intermetallic BaPt4Ga in F-43m / MS-PBEl / unit cell volume: 453.1 Å³ / number of formula units Z: 4 / volume per atom: 18.88 Å³
SnGe3 (tin germanide) in P3m1 / PET-OMat-S (machine-learned potential) / unit cell volume: 108.3 Å³ / number of formula units Z: 1
intermetallic Au2AgGa2 in P-3m1 / PET-OMat-S (machine-learned potential) / volume of the unit cell: 97.22 Å³ / number of formula units Z: 1
CaMn2Se4 (calcium manganese selenide) in Fd-3m / MACE-MPA-0 (machine-learned potential) (remark: not the ground state) / unit cell volume: 1409 Å³ / number of formula units Z: 8
YMn2Si2 in Fmmm / MACE-MPA-0 (machine-learned potential) / volume of the unit cell: 316.1 Å³ / number of formula units Z: 4 / volume per atom: 15.80 Å³
Al2B2P3Sb in P3m1 / PBEsol / volume of the unit cell (8 atoms): 132.7 Å³
intermetallic Sc3Sn in Pm-3m / HSE06 / conventional cell volume: 92.44 Å³ / number of formula units Z: 1 / volume per atom: 23.11 Å³
intermetallic Au3AgIn5 in I-4m2 / r2SCAN / unit cell volume (Z = 2): 415.7 Å³ / volume per atom: 23.09 Å³
low quartz (SiO2) / rigid-ion Morse (force field) / unit-cell volume: 114.1 Å³ / number of formula units Z: 3 / volume per atom: 12.68 Å³
intermetallic NbRhAu in I4mm / r2SCAN / unit cell volume: 98.45 Å³ / number of formula units Z: 2
Na2Ti3N4 (sodium titanium nitride) in P-3m1 / r2SCAN / volume of the unit cell (9 atoms): 109.0 Å³ / volume per atom: 12.11 Å³
K2B2MnO6 in R-3m / PBE+U / unit cell volume (hexagonal axes, Z = 3): 397.0 Å³